Computed values

r²SCAN shifted to the HSE06 gap gives La6AmO12 [R-3] a computed onset–gap separation (E_onset − E_gap) of 0.19 eV, a photon energy hν at the 10 per micron onset of direct absorption of 3.92 eV, an absorption coefficient at 589 nm from direct transitions of 0.0072 per μm and a maximum theoretical PV efficiency for a 0.5-micrometer-thick absorber (direct absorption only) of 17.5 %.

r2SCAN gives HfAuGa [P-6m2] a 4p orbital population per Ga atom (occupied states) of 2.6 and an occupied Ga 4p band center relative to the Fermi level of -3.60 eV.

r2SCAN predicts that trigonal Pd2SbTe3 [P-3m1] has a plasma frequency of 4.76 eV, a √⟨v_F²⟩ of 6.61 ×10⁵ m/s, a ρλ of 15.6 ×10⁻¹⁶ Ω m², a minimum plasma frequency of 4.26 eV, a highest plasma frequency ωp in any direction of 4.98 eV and a product of bulk resistivity and mean free path (ρ0λ) along the optimal axis of 14.6 ×10⁻¹⁶ Ω m².

r2SCAN predicts that orthorhombic zinc metasilicate pyroxene has a ΔE_hull of 29 meV/atom, a cohesive energy of 5.39 eV per atom and a crystallographic density Dx of 4.24 g cm⁻³. As measured, ZnSiO3 (ilmenite, R-3) has a density of 5.253 g/cm³ (X-ray density, powder X-ray diffraction).

HSE06 predicts that the Sb_{Ge} defect in tetragonal GeP4SiZn2 [I-4] has a (+1/0) thermodynamic transition level above the valence band edge of 1.66 eV, a (+1/0) thermodynamic transition level below the conduction band edge of 0.22 eV, a (0/−1) thermodynamic transition level above the valence band edge of 1.88 eV and a (0/−1) thermodynamic transition level below the conduction band edge of 0.01 eV.

r2SCAN predicts that orthorhombic Cr2Ge2Np [Immm] has a Bader partial charge averaged over Np sites of 1.40 e, a Bader partial charge averaged over Cr sites of 0.48 e and a Bader partial charge averaged over Ge sites of -1.18 e.

r²SCAN with spin–orbit coupling gives tetragonal Al3B2Ru4 [P4/mmm] (remark: The undoped crystal's own electrons and holes change the coefficient by 10 μV/K or more up to 10²¹ per cm³ at 300 K, up to 10²¹ at 600 K and up to 10²¹ at 900 K, and the second set's often at heavier doping and lower temperature too. Those values hang on the overlap, and on giving electrons and holes the same relaxation time. r2SCAN can close a real gap. HSE06 gives these bands no gap) a Seebeck coefficient along a at zero doping and T = 300 K of -3 uV/K, a Seebeck coefficient along a at zero doping and T = 600 K of 4 uV/K, a Seebeck coefficient along a at zero doping and T = 900 K of 10 uV/K, a Seebeck coefficient Sc of the undoped material at room temperature of 3 uV/K, a Seebeck coefficient Sc of the undoped material at 600 K of 3 uV/K and a Seebeck coefficient Sc of the undoped material at 900 K of 4 uV/K.

r2SCAN predicts that hexagonal Al3HfSc5 [P6_3/mcm] has a ρλ product along the least favorable axis of 43.4 ×10⁻¹⁶ Ω m² and a degree of transport spin polarisation of 9 %.

r2SCAN gives orthorhombic InS2Sc4 [Cmcm] a S quadrupolar coupling constant CQ (absolute value) of 1.57 MHz and a S NQR frequency ν_NQR (highest line) of 0.855 MHz.

r²SCAN+rVV10 gives Ba2CaPd3Sb4 [P-4m2] a dip position in the reflection spectrum of 580 nm and a reflectance at the dip minimum of 31 %.

r²SCAN+rVV10 with HSE06 band edges gives R-3 ZnPdF6(11-20) on C2/c Y2GeO5(110) a hole barrier from the film into the substrate of -1.61 eV and an electron barrier from the substrate into the film of -3.57 eV.

r²SCAN with HSE06 band edges predicts that the N_{i} defect in monoclinic N2SiSr [P2_1/c] has a ZPL (e⁻ capture at q = 0) of 2.20 eV, an E_rel (e⁻ capture at q = 0) of 0.84 eV, a PL peak position for radiative electron capture by the 0 charge state of 1.37 eV and a photoluminescence linewidth at room temperature for recombination of a conduction-band electron with the defect in charge state 0 of 0.63 eV.

r²SCAN+U predicts that monoclinic CuO9Sb2Sr3 [C2/m] has a nearest-neighbour Cu–O distance of 1.92 Å, a nearest-neighbour Sb–O distance of 1.93 Å and a nearest-neighbour Sr–O distance of 2.60 Å.

r2SCAN predicts that Ti2NiC [Cmcm] has a Ti 3d partial density of states at the Fermi level per eV per Ti atom of 0.54, a Ni 3d partial density of states at the Fermi level per eV per Ni atom of 0.29 and a C 2p partial density of states at the Fermi level per eV per C atom of 0.090.

r²SCAN+rVV10 gives rhombohedral GeAs (germanium arsenide) [R3m] a Ge 4s partial density of states at the Fermi level per eV per Ge atom of 0.009, a Ge 4p partial density of states at the Fermi level per eV per Ge atom of 0.008, an As 4s partial density of states at the Fermi level per eV per As atom of 0.003 and an As 4p partial density of states at the Fermi level per eV per As atom of 0.023.

revTPSS predicts that α-strontium metasilicate has an E_f of -3.07 eV per atom. In experiments on SrSiO3 (C2/c), the formation enthalpy is -1633.9 kJ/mol (298 K).